Simulation summary

r²SCAN with HSE06 band edges predicts that a carbon substitutional on oxygen (C_O) in orthorhombic Ba4B2ON4 (Cmce) has a free-to-bound emission linewidth at 300 K (electron capture in charge state +1) of 0.46 eV.

r²SCAN+rVV10 with HSE06 band edges predicts that a hydrogen interstitial (H_i) in monoclinic ZrMo2O8 (C2/m) (remark: further charges may be stable) has an emission FWHM at 300 K for hole capture in charge state 0 of 0.74 eV.

r²SCAN with HSE06 band edges predicts that an arsenic-site vacancy (V_As) in tetragonal Ca4AsPO (I4mm) (remark: further charges may be stable) has a free-to-bound emission linewidth at 300 K (electron capture in charge state +2) of 0.36 eV.

r²SCAN with HSE06 band edges predicts that a hydrogen interstitial (H_i) in tetragonal LaVO4 (I4_1/amd) has an emission FWHM at 300 K for hole capture in charge state 0 of 0.75 eV.

r²SCAN+rVV10 with HSE06 band edges gives a native sulfur interstitial (S_i) in monoclinic PdGeS3 (C2/m) (remark: further charges may be stable) a free-to-bound emission linewidth at 300 K (electron capture in charge state +2) of 0.36 eV.

r²SCAN+rVV10 with HSE06 band edges gives F on S's site in Sb2S3 (C2/m) (site 4i at 0.43 0 0.15) (remark: further charges may be stable) an emission FWHM at 300 K for hole capture in charge state -1 of 0.46 eV.

r²SCAN with HSE06 band edges predicts that a native tantalum interstitial (Ta_i) in rhombohedral AgTaO3 (R-3c) has an emission FWHM at 300 K for hole capture in charge state +4 of 0.50 eV.

r²SCAN with HSE06 band edges predicts that a tin substitutional on bismuth (Sn_Bi) in tetragonal NdBi2O4Br (P4/mmm) has an emission FWHM at 300 K for hole capture in charge state -1 of 0.53 eV.